First-principles data

Calculations on Sr3Al2SnSi in Imm2 with r²SCAN yield a daylight through a 10 nm film of 27 %, a width of hyperbolic range of 0.36 eV and a mean interband ε2 from 800 to 2500 nm of 7.7.

With r²SCAN, we obtain for NbO(AsO4) in Pnma a bulk modulus of 117 GPa.